Formula  Symmetry  Functional  Largest sphere-integrated Mn moment magnitude [μ_B]  Largest sphere-integrated Pu moment magnitude [μ_B]  Largest sphere-integrated O moment magnitude [μ_B]
Ba<sub>3</sub>Mn<sub>2</sub>PuO<sub>9</sub>  P-3m1  DFT-HSE06  3.49  2.52  0.11